Simulation summary

r2SCAN+U+rVV10 gives Fe(NO3)3·5H2O (P-1, No. 2) a hole effective density of states (Nv) at 300 K of 1.1e+21 per cm³, an E(VB) − E(VB−1) in the spin channel of the valence-band maximum of 0.00 eV and a magnitude of the VBM offset between spin channels of 0.01 eV.
r2SCAN+U gives CoLa2O6Pd (P21/c, No. 14) a Néel temperature of 32 K, a mean-field ordering temperature of 46 K, a Curie-Weiss temperature θCW of -46 K, a magnon bandwidth W of 8.6 meV, a maximum magnon velocity of 5.9 km/s and a velocity of the slowest spin waves of 4.3 km/s.
PBEsol+D3(BJ) predicts that zinc metasilicate (R-3c, No. 167) (remark: doubtful: it includes the strain energy of another functional's geometry) has a formation energy of -1.94 eV atom⁻¹. Experiment gives ZnSiO3 (phase not stated) a formation enthalpy of -1232 kJ/mol (298 K).
HSE06 with spin–orbit coupling predicts that LiMoS2 (P-1) has a thermopower S (undoped, T = 900 K) of -445 μV/K.
r2SCAN predicts that AcMgPtZn2 (Imm2) has an absorption cross section per particle volume (C_abs/V) for a small sphere immersed in water, 400 to 700 nm of 23 μm²/μm³ and an absorption cross section per particle volume (C_abs/V) for a small sphere immersed in water, 700 to 1350 nm of 3.5 μm²/μm³.
r2SCAN gives La2CuAu (P21/m) a (ρλ)_max (worst transport axis) of 20.4 ×10⁻¹⁶ Ω m².
r2SCAN predicts that Al9Fe3Y2 (C2/c, No. 15) has an average Y Bader charge of 1.49 e, an average Fe Bader charge of -2.59 e and an average Al Bader charge of 0.53 e.
r2SCAN+U predicts that ErMnO3 (Pnma) (at 600 K) has a κL of 2.8 W m⁻¹ K⁻¹, a κ_lat without phonon-isotope scattering of 2.8 W m⁻¹ K⁻¹, a κL at 100 nm grain size of 2.4 W m⁻¹ K⁻¹, a thermal diffusivity due to phonons of 0.79 mm²/s, a ρc_v of 3.49 MJ/(m³ K) and a heat-capacity-weighted anharmonic linewidth-to-frequency ratio in percent of 4.5.